Au6InLa2 (space group P-3m1, trigonal) by DFT-r2SCAN → convex hull distance ΔE_hull 42 meV atom⁻¹, atomization energy per atom 4.12 eV atom⁻¹, density of states at the Fermi level 0.46 per eV per atom, bare linear specific-heat coefficient γb 9.81 mJ/(mol K²), density ρ 12.82 g/cm3, ΔEf with SOC -0.702 eV atom⁻¹
ruthenium monosilicide (RuSi) (space group Pnma, orthorhombic) by DFT-r2SCAN → convex hull distance ΔE_hull 83 meV atom⁻¹, atomization energy per atom 6.06 eV atom⁻¹, density of states at the Fermi level 0.64 per eV per atom, bare linear specific-heat coefficient γb 3.02 mJ/(mol K²), density ρ 7.99 g/cm3 [experimental value: RuSi (cubic): density 8.246 g/cm³]
YRh2Al9 (space group I41/amd) by DFT-r2SCAN → convex hull distance ΔE_hull 64 meV atom⁻¹, atomization energy per atom 4.53 eV atom⁻¹, density of states at the Fermi level 0.33 per eV per atom, bare linear specific-heat coefficient γb 9.2 mJ/(mol K²), density ρ 4.57 g/cm3
BMn3 (space group Cmcm, orthorhombic) by DFT-r2SCAN → convex hull distance ΔE_hull 18 meV atom⁻¹, atomization energy per atom 4.19 eV atom⁻¹, density of states at the Fermi level 0.23 per eV per atom, bare linear specific-heat coefficient γb 2.16 mJ/(mol K²), density ρ 6.77 g/cm3
Cu2La5Zn5 (space group C2/m, monoclinic) by DFT-r2SCAN → convex hull distance ΔE_hull 68 meV atom⁻¹, atomization energy per atom 3.14 eV atom⁻¹, density of states at the Fermi level 0.95 per eV per atom, bare linear specific-heat coefficient γb 26.8 mJ/(mol K²), density ρ 6.45 g/cm3
RhSr4 (space group Cmmm, orthorhombic) by r2SCAN+rVV10 → convex hull distance ΔE_hull 17 meV atom⁻¹, atomization energy per atom 2.85 eV atom⁻¹, density of states at the Fermi level 0.62 per eV per atom, bare linear specific-heat coefficient γb 7.30 mJ/(mol K²), density ρ 3.42 g/cm3
YNi4Ga6 (space group P-6m2) by DFT-r2SCAN → convex hull distance ΔE_hull 59 meV atom⁻¹, atomization energy per atom 4.08 eV atom⁻¹, density of states at the Fermi level 0.45 per eV per atom, bare linear specific-heat coefficient γb 11.8 mJ/(mol K²), density ρ 7.74 g/cm3
Sr2Rh12P7 (space group P-3) by DFT-r2SCAN → convex hull distance ΔE_hull 32 meV atom⁻¹, atomization energy per atom 5.31 eV atom⁻¹, density of states at the Fermi level 0.62 per eV per atom, bare linear specific-heat coefficient γb 30.7 mJ/(mol K²), density ρ 8.73 g/cm3
As2CrTi (space group P-3m1, trigonal) by DFT-r2SCAN → convex hull distance ΔE_hull 0.0 meV atom⁻¹, atomization energy per atom 4.21 eV atom⁻¹, density of states at the Fermi level 0.36 per eV per atom, bare linear specific-heat coefficient γb 3.40 mJ/(mol K²), density ρ 6.08 g/cm3
AuIr2Y5 (space group I4/mcm, tetragonal) by DFT-r2SCAN → convex hull distance ΔE_hull 2 meV atom⁻¹, atomization energy per atom 5.60 eV atom⁻¹, density of states at the Fermi level 0.61 per eV per atom, bare linear specific-heat coefficient γb 11.52 mJ/(mol K²), density ρ 8.71 g/cm3, ΔEf with SOC -0.812 eV atom⁻¹
CoMg2Ni2Zn5 (space group P4/mbm, tetragonal) by DFT-r2SCAN → convex hull distance ΔE_hull 85 meV atom⁻¹, atomization energy per atom 2.61 eV atom⁻¹, density of states at the Fermi level 0.31 per eV per atom, bare linear specific-heat coefficient γb 7.4 mJ/(mol K²), density ρ 6.53 g/cm3
CsO8Ru2Tl (space group C2/m, monoclinic) by DFT-r2SCAN → convex hull distance ΔE_hull 69 meV atom⁻¹, atomization energy per atom 4.20 eV atom⁻¹, density of states at the Fermi level 0.16 per eV per atom, bare linear specific-heat coefficient γb 4.4 mJ/(mol K²), density ρ 4.67 g/cm3, ΔEf with SOC -1.011 eV atom⁻¹